At the r²SCAN+rVV10 level, amorphous Al79Si16Ti5 oxide (remark: a learned potential made the glass; this method failed its lab check; its conductivities tend to be low) shows a harmonic (Allen-Feldman) thermal conductivity at 600 K of 1.68 W/m·K.
According to r²SCAN with spin–orbit coupling, mobile electrons in triclinic Rb₂U₃O₈(TeO₃)₂ (space group P1̄) (remark: The electrons are so heavy that they may hop rather than move in bands, which the calculation assumes) has an absolute Seebeck coefficient S(T = 600 K) at doping level N = 1e+18 cm⁻³ of -847 uV/K, an absolute Seebeck coefficient S(T = 600 K) at doping level N = 1e+19 cm⁻³ of -648 uV/K, an absolute Seebeck coefficient S(T = 600 K) at doping level N = 1e+20 cm⁻³ of -450 uV/K and an absolute Seebeck coefficient S(T = 600 K) at doping level N = 1e+21 cm⁻³ of -250 uV/K.
According to r²SCAN+rVV10, C12H16OSi (space group P21) has an E_hull of 248 meV per atom, an atomisation energy per atom of 4.67 eV per atom and a mass per unit volume of 1.26 g/cc.
At the HSE level, ZnSnGe2Cl8 (space group P-1) shows a theoretical direct gap Eg^dir of 4.02 eV, a theoretical SOC-corrected band gap of 3.74 eV and a theoretical lowest direct energy gap with spin–orbit effects of 3.97 eV.
At the r²SCAN level, monoclinic Na₂ThPuN₄ (space group P2/m) shows an E_hull of 65 meV per atom, an atomisation energy per atom of 4.80 eV per atom, a mass per unit volume of 7.71 g/cc and a formation enthalpy with spin-orbit coupling of -1.039 eV per atom.
At the r²SCAN level, rhombohedral Ca₄Ag₂ZnIn (space group R3̄m) shows a width of the hyperbolic region of 0.00 eV and an absorptive part ε2 of the interband dielectric function averaged from 800 to 2500 nm of 20.
According to r²SCAN+U, rhombohedral Bi₂MnTiO₆ (space group R3) has a G of 27 GPa and a Young's modulus of elasticity of 73 GPa.
At the r²SCAN level, the (001) facet of tetragonal ScHfSb (space group I4/mmm) shows a surface energy per unit area of 0.9 J/m^2.
According to r²SCAN, orthorhombic La₅YIn₆ (space group Immm) has a stiffness coefficient c44 of 42.0 GPa, a stiffness coefficient c55 of 6.3 GPa and a stiffness coefficient c66 of 39.7 GPa.
According to r²SCAN+D3(BJ)-ATM, a neutral Se vacancy (next to 1 Ac, 2 Bi and 3 Na) in Na2AcBiSe4 (space group P2/m) (32-atom cell, from the pure elements) has a defect formation energy of 2.9 eV.
At the r²SCAN+rVV10 level, trigonal ScGe₂SbTe₅ (space group P3m1) shows a cell volume per atom of 29 Å³ per atom.
At the r²SCAN level, monoclinic Li₄InTaO₆ (space group C2) shows a theoretical Eg of 4.5 eV.
At the HSE06 with spin–orbit coupling level, electrons in BaSbSe2F (space group P-1) shows an absolute Seebeck coefficient S(T = 300 K) at doping level N = 1e+18 cm⁻³ of -479 uV/K, an absolute Seebeck coefficient S(T = 300 K) at doping level N = 1e+19 cm⁻³ of -281 uV/K, an absolute Seebeck coefficient S(T = 300 K) at doping level N = 1e+20 cm⁻³ of -98 uV/K and an absolute Seebeck coefficient S(T = 300 K) at doping level N = 1e+21 cm⁻³ of -43 uV/K.
According to HSE, CsDy2Cl7 (space group Pnma) (remark: 4f levels left out) has a theoretical Eg of 5.8 eV.
According to HSE, cubic BaPbSc₄O₈ (space group F4̄3m) has a cell volume per atom of 15 Å³ per atom.
At the r²SCAN level, hexagonal HfPdIn (space group P6̄2m) shows a density of states at the Fermi level with spin-orbit coupling of 0.37 per eV per atom.